Within r2SCAN + SOC, CB electrons in Hg2(H4TeO6)(H6TeO6)·2H2O [#2] is found to have a 600 K Seebeck coefficient when doped to 1e+18 carriers per cubic centimeter of -669 μV/K, a 600 K Seebeck coefficient when doped to 1e+19 carriers per cubic centimeter of -471 μV/K, a 600 K Seebeck coefficient when doped to 1e+20 carriers per cubic centimeter of -274 μV/K and a 600 K Seebeck coefficient when doped to 1e+21 carriers per cubic centimeter of -88 μV/K.
Within r2SCAN + SOC, holes in Ca3Si2O7 [P21/c] is found to have a 600 K Seebeck coefficient when doped to 1e+18 carriers per cubic centimeter of 726 μV/K, a 600 K Seebeck coefficient when doped to 1e+19 carriers per cubic centimeter of 527 μV/K, a 600 K Seebeck coefficient when doped to 1e+20 carriers per cubic centimeter of 330 μV/K and a 600 K Seebeck coefficient when doped to 1e+21 carriers per cubic centimeter of 138 μV/K.